Simulation summary

Experimentally, BaSi2 (Pnma) has a linear thermal expansion coefficient of 8.2 10⁻⁶/K (293 to 923 K) and a linear thermal expansion coefficient of 8.4 10⁻⁶/K (300 to 1373 K). When trigonal barium disilicide (BaSi2) is calculated with PET-OMAD-S (machine-learned potential), the lowest optical phonon at the zone centre (negative if imaginary) is 140.3 cm⁻¹, the mean linear thermal expansion coefficient at 300 K is 10.34 10⁻⁶/K, the thermal expansion coefficient across the c axis at 300 K is 11.22 10⁻⁶/K, the thermal expansion coefficient along the c axis at 300 K is 8.583 10⁻⁶/K, the mean Grüneisen parameter at 300 K is 1.018 and the heat capacity at constant pressure at 300 K is 68.97 J/(mol K). When CdZnO₂ [P4̄m2, no. 115] is calculated with PBEsol, the lowest optical phonon at the zone centre (negative if imaginary) is 93.65 cm⁻¹, the mean linear thermal expansion coefficient at 300 K is 2.237 10⁻⁶/K, the mean Grüneisen parameter at 300 K is 0.331, the heat capacity at constant pressure at 300 K is 83.20 J/(mol K) and the entropy at 298.15 K is 105.04 J/(mol K).